{"compound": "monoclinic Th3B2C3", "space_group": "P2/m", "method": "r²SCAN", "density [g/cm³]": 9.66, "energy above competing phases [meV/atom]": 3, "cohesive energy [eV/atom]": 7.17, "states at Fermi level [per eV per atom]": 0.30, "measured": "density = 9.94 g/cm³ (from unit cell)"}
{"compound": "cubic BeIr3Pa", "space_group": "Pm-3m", "method": "r²SCAN", "density [g/cm³]": 17.55, "cohesive energy [eV/atom]": 6.90, "states at Fermi level [per eV per atom]": 0.27}
{"compound": "Na2Si2O5", "space_group": "Ccc2", "method": "r²SCAN", "density [g/cm³]": 2.45, "energy above competing phases [meV/atom]": 17, "cohesive energy [eV/atom]": 5.57, "measured": "Na2Si2O5 (monoclinic, P21/c): density = 2.6 g/cm³"}
{"compound": "orthorhombic TaNaCs2S4", "space_group": "Cmc21", "method": "r²SCAN", "density [g/cm³]": 3.55, "energy above competing phases [meV/atom]": 34, "cohesive energy [eV/atom]": 4.24}
{"compound": "orthorhombic CuGd2O4", "space_group": "Cmce", "method": "r²SCAN", "density [g/cm³]": 8.14, "energy above competing phases [meV/atom]": -3, "cohesive energy [eV/atom]": 6.21}
{"compound": "orthorhombic PtLa", "space_group": "Cmcm", "system": "no spin", "method": "r²SCAN", "density [g/cm³]": 10.96, "cohesive energy [eV/atom]": 6.08, "states at Fermi level [per eV per atom]": 0.741}
{"compound": "K2Ca(CO3)2", "space_group": "R-3m", "method": "r²SCAN", "density [g/cm³]": 2.63, "energy above competing phases [meV/atom]": -18, "cohesive energy [eV/atom]": 5.45, "measured": "density = 2.61 g/cm³ (bütschliite, X-ray density)"}
{"compound": "Ca3ScBN4", "space_group": "C2/m", "method": "r²SCAN", "density [g/cm³]": 3.08, "energy above competing phases [meV/atom]": 43, "cohesive energy [eV/atom]": 5.39}
{"compound": "monoclinic As2Te3", "space_group": "Cm", "method": "rev-vdW-DF2", "density [g/cm³]": 5.97, "energy above competing phases [meV/atom]": 62, "measured": "As2Te3 (monoclinic, C2/m): density = 6 g/cm³ (single crystal, 293 K)"}
{"compound": "cubic AgLiTe", "space_group": "F-43m", "method": "r2SCAN+rVV10", "density [g/cm³]": 5.70, "cohesive energy [eV/atom]": 3.04}
{"compound": "1T-RhTe2", "method": "r2SCAN+rVV10", "density [g/cm³]": 8.22, "energy above competing phases [meV/atom]": 37, "cohesive energy [eV/atom]": 4.02, "states at Fermi level [per eV per atom]": 0.54, "measured": "density = 8.26 g/cm³ (X-ray density)"}
{"compound": "tetragonal IrCo", "space_group": "P4/mmm", "method": "r²SCAN", "density [g/cm³]": 16.51, "energy above competing phases [meV/atom]": 67, "cohesive energy [eV/atom]": 5.86, "states at Fermi level [per eV per atom]": 0.96}